DFT results

Compound, Symmetry, Theory, Remark, Result
K4ZnSb2, R-3m, MACE-MPA-0 (machine-learned potential), -, "volume of the conventional unit cell (hexagonal axes, 21 atoms) 917.0 Å³"
CdZrN2, R-3m, LDA, -, "volume of the conventional unit cell (hexagonal axes, 12 atoms) 149.3 Å³"
TiTa2W, C2, HSE, -, unit cell volume 137.4 Å³; number of formula units Z 2; volume per atom 17.17 Å³
Mg2ScPd2, C2/m, HSE, -, cell volume (10 atoms) 177.1 Å³
YCrO3, R-3c, SCAN+rVV10, not the ground state, conventional cell volume (hexagonal axes) 326.6 Å³; number of atoms in the cell 30
Lu3Pd7Au2, P4/mmm, r2SCAN+rVV10, -, conventional cell volume 200.2 Å³; number of formula units Z 1
Li2ReS3, R-3c, N12, -, unit-cell volume (hexagonal axes) 506.9 Å³; number of formula units Z 6
Ir2PdIn2Ga, I4mm, PET-OMAD-S (machine-learned potential), -, conventional cell volume 381.4 Å³; number of atoms in the cell 24; volume per atom 15.89 Å³
Nb2AsP, Imm2, vdW-DF-C09, -, unit cell volume 132.9 Å³; number of formula units Z 2
Ga3PAs2, P3m1, PET-OMat-S (machine-learned potential), -, volume of the conventional unit cell 136.9 Å³; number of atoms in the cell 6
C15 LuIr2, -, r²SCAN, -, conventional cell volume (Z = 8) 415.7 Å³
ilmenite CdSnO3, R-3, SevenNet-0 (machine-learned potential), -, "unit cell volume (hexagonal axes, 30 atoms) 407.9 Å³"